First-principles data

[rigid-ion Morse (force field)] Al2O3 (aluminum oxide) (space group Pna21, orthorhombic): cell volume (Z = 8) = 346.9 Å³
[SevenNet-l3i5 (machine-learned potential)] MnTl2SiTe4 (space group I-42m, tetragonal): cell volume (16 atoms) = 520.2 Å³
[r2SCAN] NaMn2N3 (space group Cmc21): cell volume = 291.8 Å³, number of atoms in the cell = 24, volume per atom = 12.16 Å³
[PBEsol] Ga3AlO6 (gallium aluminum oxide) (space group R3, rhombohedral): cell volume (hexagonal axes) = 283.1 Å³, number of formula units Z = 3
[r2SCAN+rVV10] Ni8AgAu intermetallic (space group P2/m, monoclinic): cell volume = 119.7 Å³, number of formula units Z = 1
[PBEsol] Cd2SeTe (space group R3m): cell volume (hexagonal axes) = 373.9 Å³, number of atoms in the cell = 12, volume per atom = 31.16 Å³
[r2SCAN] Ir2HfAl (space group I4/mmm): cell volume (8 atoms) = 124.4 Å³
[PET-OMAD-S (machine-learned potential)] ε-ZrH2 (space group I4/mmm, tetragonal): cell volume (6 atoms) = 53.56 Å³
[r2SCAN] HgAg2Li3At6 (space group P31m, trigonal): cell volume = 475.0 Å³, number of atoms in the cell = 12
[r2SCAN] Ti6PtSn intermetallic (space group Pm-3, cubic): cell volume = 134.2 Å³, number of atoms in the cell = 8
[MACE-MPA-0 (machine-learned potential)] Mg3CdHg4O8 (magnesium cadmium mercury oxide) (space group Pm, monoclinic): cell volume = 250.5 Å³, number of formula units Z = 1
[PBEsol] CoCuCr4O8 (space group F-43m) (remark: not the ground state; doubtful): cell volume (56 atoms) = 554.2 Å³
[r2SCAN] ScMoZn4 intermetallic (space group F-43m, cubic): cell volume (24 atoms) = 364.8 Å³
[PBEsol] GeSb2Se4 (space group R-3m, rhombohedral): cell volume (hexagonal axes) = 492.6 Å³, number of atoms in the cell = 21
[r2SCAN] YGdB4C4 (space group P4/m, tetragonal): cell volume = 103.2 Å³, number of atoms in the cell = 10
[PBEsol+D3(BJ)] Cs2RbInF4 (cesium rubidium indium fluoride) (space group P2/m, monoclinic): cell volume = 182.3 Å³, number of formula units Z = 1
[LDA] nickeline (NiAs) (space group P63/mmc): cell volume = 54.48 Å³, number of formula units Z = 2
[PBEsol] ErSF (space group P4/nmm) (remark: not the ground state): cell volume (Z = 2) = 93.43 Å³
[r2SCAN] Pd2AuZn (space group I4/mmm): cell volume = 121.8 Å³, number of atoms in the cell = 8
[r2SCAN+D3(BJ)] wurtzite-derived Mg2PN3: cell volume (24 atoms) = 255.4 Å³
[MACE-MPA-0 (machine-learned potential)] ordered Zr0.5Ti2.5GaO (space group Amm2, orthorhombic): cell volume = 283.7 Å³, number of atoms in the cell = 20
[PBEsol] Sr2NbSnO6 (strontium niobium tin oxide) (space group P4/mmm, tetragonal): cell volume = 138.6 Å³, number of formula units Z = 1, volume per atom = 13.86 Å³
[LDA] Sb2Te3 (space group R-3m, rhombohedral): cell volume (hexagonal axes) = 463.8 Å³, number of atoms in the cell = 15, volume per atom = 30.92 Å³
[PBE] SiGe5P8 (space group Pm): cell volume (14 atoms) = 325.8 Å³, volume per atom = 23.27 Å³